Simulation summary

crystal & symmetry & case & method & enthalpy of dissolution per Cu atom [eV] & enthalpy of solution of Cu at saturation [eV] & Cu solute misfit volume ΔV [Å^3] & excess of the dissolution enthalpy at saturation over its element-referenced value [eV] \\
\hline
TaW4 & R-3m, rhombohedral & dilute Cu solute & r2SCAN & 1.90 & 1.90 & -2.4 & 0.00 \\